First-principles data

According to r2SCAN, tetragonal Au5 Ba1 La4 in #123 has a real part of the dielectric constant at a wavelength of 633 nm of -6.9 and a dielectric loss factor ε″ at 633 nm wavelength of 16. According to r2SCAN, LaCrFeP2 in I-4m2 has a real part of the dielectric constant at a wavelength of 633 nm of 1.2 and a dielectric loss factor ε″ at 633 nm wavelength of 19. At the r2SCAN level, monoclinic Ge1 Sn1 Y2 in #11 shows a real part of the dielectric constant at a wavelength of 633 nm of 9.0 and a dielectric loss factor ε″ at 633 nm wavelength of 13. At the r2SCAN level, orthorhombic Mg2 Rh3 Si1 in #65 shows a real part of the dielectric constant at a wavelength of 633 nm of -2.0 and a dielectric loss factor ε″ at 633 nm wavelength of 18. At the r2SCAN level, hexagonal Ca3 Mg2 Pd3 in #193 shows a real part of the dielectric constant at a wavelength of 633 nm of -12 and a dielectric loss factor ε″ at 633 nm wavelength of 7.9. According to r2SCAN, hexagonal Au1 Ba1 Ga1 in #187 has a real part of the dielectric constant at a wavelength of 633 nm of -6.4 and a dielectric loss factor ε″ at 633 nm wavelength of 11. At the r2SCAN level, trigonal Nb3 Ti1 V8 in #156 shows a real part of the dielectric constant at a wavelength of 633 nm of -0.08 and a dielectric loss factor ε″ at 633 nm wavelength of 38. According to r2SCAN, tetragonal Pd1 Pt1 Zn2 in #123 has a real part of the dielectric constant at a wavelength of 633 nm of -5.6 and a dielectric loss factor ε″ at 633 nm wavelength of 13.